DFT results

K3NaIrO6 [R-3c]; HSE06; calculated band gap Eg 1.3 eV
Cu2PtSi [Imm2]; r²SCAN; Cu 3d partial density of states at the Fermi level per eV per Cu atom 0.16; Pt 5d partial density of states at the Fermi level per eV per Pt atom 0.35; Si 3p partial density of states at the Fermi level per eV per Si atom 0.46
La3CuSiS7 [P63], N_S, 6c site (0.12, 0.59, 0.28); r2SCAN with HSE06 band edges; no-phonon line energy for electron trapping by the defect in charge state 0 2.02 eV; reorganization energy for electron capture by the q = 0 defect 0.35 eV; average vibrational quantum for electron capture by a centre of charge 0 25 meV; lower limit of the Huang-Rhys parameter for electron capture at q = 0 14.2; classical barrier for electron capture by multiphonon emission at a center of charge 0 1.99 eV; emission peak energy for radiative electron capture in charge state 0 1.67 eV
C4H4BrCsN2O3 [P21/c], (111) surface plane, terminated by H over OHBr; r2SCAN+rVV10; position of filled surface states above the valence band edge 0.88 eV; mean in-plane tensile surface stress 0.0 N/m
2H-AgInO2, (21-30) surface plane, terminated by AgO2 over 2 In; r²SCAN; vertical relaxation of surface silver (negative towards the centre of the slab) -0.22 Å; vertical relaxation of surface oxygen (negative towards the centre of the slab) 0.01 Å
Hf2Ir3In2 [R-3m]; r²SCAN; ρλ product along the least favorable axis 25.5 ×10⁻¹⁶ Ω m²
YGeSi [Cmcm]; PBEsol; lowest q = 0 optical phonon frequency ν_opt (minus sign if imaginary) 86.11 cm-1
stannite Cu2ZnSiTe4 [I-42m], at 300 kelvin; r2SCAN+rVV10; phonon thermal conductivity (κph) 9.4 W m-1 K-1; lattice thermal conductivity κ_pure of isotopically pure material 9.6 W m-1 K-1; phonon thermal conductivity κph in grains of size 100 nm 4.2 W m-1 K-1; lattice thermal diffusivity αL 6.2 mm²/s; isochoric heat capacity per unit volume 1.50 MJ/(m³ K); Cv-weighted anharmonic phonon linewidth as % of frequency 1.1